{"formula": "beta-Ga2O3", "sg": "C2/m", "case": "S on O's site next to interstitial Ga", "xc": "HSE06", "remark": "S_O–Ga_i(+7) may not be converged; shallow levels aren't counted", "max. stable charge state [e]": 7}
{"formula": "cubic gallium(III) arsenide", "case": "substitutional S impurity at the As site paired with a Ga-site vacancy (SAs–VGa)", "xc": "HSE06", "remark": "shallow levels aren't counted", "max. stable charge state [e]": 0, "lowest stable q [e]": -2}
{"formula": "3C-gallium(III) phosphide", "case": "substitutional N impurity at the P site paired with a P-site vacancy (NP–VP)", "xc": "HSE06", "remark": "N_P–v_P can rearrange into a lower defect; shallow levels aren't counted", "max. stable charge state [e]": 3}
{"formula": "cubic indium(III) phosphide", "sg": "F-43m", "case": "substitutional Be impurity at the In site paired with a substitutional C impurity at the P site (BeIn–CP)", "xc": "HSE06", "remark": "Be_In–C_P(+3) has rearranged away from the named sites; shallow levels aren't counted", "max. stable charge state [e]": 3}
{"formula": "bixbyite In2O3", "sg": "Ia-3", "case": "W on In's site next to interstitial H", "xc": "HSE06", "remark": "shallow levels aren't counted", "max. stable charge state [e]": 4, "lowest stable q [e]": 3}